Calculations on tetragonal TaPtAl (I4mm) with r2SCAN meta-GGA yield a Fermi-level DOS projected onto Ta 5d orbitals (per eV per Ta atom) of 0.34, a Fermi-level DOS projected onto Pt 5d orbitals (per eV per Pt atom) of 0.44 and a Fermi-level DOS projected onto Al 3p orbitals (per eV per Al atom) of 0.094.

Calculations on rhombohedral Pd4GaAl3 (R-3m) with r2SCAN meta-GGA yield an imaginary part of the interband dielectric function at 0.5 eV of 5.6, an imaginary part of the interband dielectric function at 0.75 eV of 2.0, an imaginary part of the interband dielectric function at 1 eV of 0.99, an imaginary part of the interband dielectric function at 1.25 eV of 0.60, an imaginary part of the interband dielectric function at 1.5 eV of 0.48 and an imaginary part of the interband dielectric function at 2 eV of 1.1.